Computed values

With r2SCAN+rVV10, we obtain for C12H8O4 [#15] a unit cell volume (Z = 4) of 868.8 Å³ and a volume per atom of 9.050 Å³. With TM, we obtain for La3Sb2Te [#164] a conventional cell volume of 203.0 Å³ and a number of formula units Z of 1. Calculations on Ti6NbPd5 [#71] with r2SCAN yield a unit cell volume of 379.9 Å³, a number of atoms in the cell of 24 and a volume per atom of 15.83 Å³. Calculations on GaAlP2 [R3m] with PET-MAD-S 1.6 (machine-learned potential) yield a cell volume V (hexagonal axes) of 244.6 Å³, a number of formula units Z of 3 and a volume per atom of 20.39 Å³. Calculations on AlGaN2 [P3m1] with LDA yield a unit cell volume of 42.77 Å³, a number of formula units Z of 1 and a volume per atom of 10.69 Å³. With r2SCAN, we obtain for Mg4IrPtSi2 [#187] a unit-cell volume (8 atoms) of 133.7 Å³. With r2SCAN, we obtain for La2Mn2GeO7 [#113] a unit-cell volume of 346.6 Å³ and a number of formula units Z of 2. With WC, we obtain for BaAgSn [#187] a conventional cell volume (3 atoms) of 88.79 Å³ and a volume per atom of 29.60 Å³.